Calculated properties

1. FeIr2 [C2/m]: DFT-r2SCAN (remark: not the ground state) net magnetic moment per formula unit 3.3 μB
2. MnScAlO4 [R3m]: r²SCAN+U+rVV10 net magnetic moment per formula unit 0.00 μB
3. ZnBeSi2As4 [I-4, tetragonal]: DFT-HSE06 net magnetic moment per formula unit 0.00 μB
4. ReRu2CrSr3NaO16 [P-4m2, tetragonal]: DFT-r2SCAN net magnetic moment per formula unit 0.00 μB
5. RhBi7Si8O28 [P1, triclinic]: DFT-r2SCAN net magnetic moment per formula unit 0.00 μB
6. NiCo [R-3m, rhombohedral]: DFT-HSE06 net magnetic moment per formula unit 2.99 μB
7. Pd5Ni [C2/m]: DFT-r2SCAN net magnetic moment per formula unit 2.76 μB
8. TiFe2Sb [Fm-3m, cubic]: DFT-r2SCAN net magnetic moment per formula unit 0.00 μB
9. La6Sr21O26 [P1, triclinic]: DFT-r2SCAN net magnetic moment per formula unit 0.00 μB
10. Mn2NaF6 [Fdd2, orthorhombic]: r²SCAN+U net magnetic moment per formula unit 9.0 μB
11. neodymium oxide [R-3c, rhombohedral]: DFT-HSE06 (remark: 4f moments left out) net magnetic moment per formula unit 0.00 μB
12. Mn3Ta2Si [R-3m, rhombohedral]: PBEsol+SOC (remark: another spin order may be lower) net magnetic moment per formula unit 2.95 μB
13. Zn5Ta3Ba [I4/mmm, tetragonal]: DFT-r2SCAN net magnetic moment per formula unit 0.00 μB
14. Ni3Mn2O8 [C2/m, monoclinic]: DFT-r2SCAN (remark: another spin order may be lower) net magnetic moment per formula unit 10.00 μB
15. Hg3IBr5 [Cc, monoclinic]: r²SCAN+rVV10 net magnetic moment per formula unit 0.00 μB
16. In4SbTe3 [I4/mmm, tetragonal]: r²SCAN+rVV10 net magnetic moment per formula unit 0.00 μB